DFT results

Formula; Space group; Case; Method; Result
CoHf₂Mn; Fm3̄m, no. 225; double counting: fixed, bands: pbesol, kelvin: 600; PBEsol+DMFT at 600 K with a fixed double counting; magnetic ions' share of the states at the poorer edge of the gap by DMFT, taken as 0 if there is no gap or a wide band sets it 0.00 %
La₄Pd₃Sn₄; R3, no. 146; -; PBEsol+DMFT at 600 K with a fixed double counting; magnetic ions' share of the states at the poorer edge of the gap by DMFT, taken as 0 if there is no gap or a wide band sets it 0.00 %
Nb₇O₉V₂; P4/mmm, no. 123; double counting: following, bands: r2scan, kelvin: 600; r2SCAN+DMFT at 600 K; magnetic ions' share of the states at the poorer edge of the gap by DMFT, taken as 0 if there is no gap or a wide band sets it 0.00 %
antiperovskite Mn₃NNi; Pm3̄m, no. 221; -; r2SCAN+DMFT at 600 K with a fixed double counting; magnetic ions' share of the states at the poorer edge of the gap by DMFT, taken as 0 if there is no gap or a wide band sets it 0.00 %
Ni₈Pt; P3̄m1, no. 164; double counting: fixed, bands: pbesol, kelvin: 600; PBEsol+DMFT at 600 K with a fixed double counting; magnetic ions' share of the states at the poorer edge of the gap by DMFT, taken as 0 if there is no gap or a wide band sets it 0.00 %
Fe9Si; I41/a; double counting: fixed, bands: pbesol, kelvin: 600; PBEsol+DMFT at 600 K with a fixed double counting; "magnetic ions' share of the states at the poorer edge of the gap by DMFT, taken as 0 if there is no gap or a wide band sets it 0.00 %; mean lasting moment of the Fe atoms by DMFT 1.74 μB"
B₂CoO₄; Cc, no. 9; -; PBEsol+DMFT at 600 K; magnetic ions' share of the states at the poorer edge of the gap by DMFT, taken as 0 if there is no gap or a wide band sets it 92 %
C₄Hf₂Ti₃; C2/m, no. 12; -; r2SCAN+DMFT at 600 K with a fixed double counting; magnetic ions' share of the states at the poorer edge of the gap by DMFT, taken as 0 if there is no gap or a wide band sets it 0.00 %
Ga₄Mn₅Zn; P4/mmm, no. 123; -; PBEsol+DMFT at 600 K with a fixed double counting; magnetic ions' share of the states at the poorer edge of the gap by DMFT, taken as 0 if there is no gap or a wide band sets it 0.00 %
Co4Sn; I4/m; double counting: fixed, bands: r2scan, kelvin: 600; r2SCAN+DMFT at 600 K with a fixed double counting; magnetic ions' share of the states at the poorer edge of the gap by DMFT, taken as 0 if there is no gap or a wide band sets it 0.00 %
Ag₂Au₂Mn; C2/m, no. 12; double counting: fixed, bands: r2scan, kelvin: 600; r2SCAN+DMFT at 600 K with a fixed double counting; "magnetic ions' share of the states at the poorer edge of the gap by DMFT, taken as 0 if there is no gap or a wide band sets it 0.00 %; mean lasting moment of the Mn atoms by DMFT 3.86 μB"
B₂Mn₅Si; I4/mcm, no. 140; u: 6.7, double counting: fixed, bands: r2scan, kelvin: 600; r2SCAN+DMFT at 600 K with U = 6.7 eV and a fixed double counting; magnetic ions' share of the states at the poorer edge of the gap by DMFT, taken as 0 if there is no gap or a wide band sets it 0.00 %
Se₄Ti₃; P6₃/m, no. 176; double counting: fixed, bands: r2scan, kelvin: 600; r2SCAN+DMFT at 600 K with a fixed double counting; magnetic ions' share of the states at the poorer edge of the gap by DMFT, taken as 0 if there is no gap or a wide band sets it 0.00 %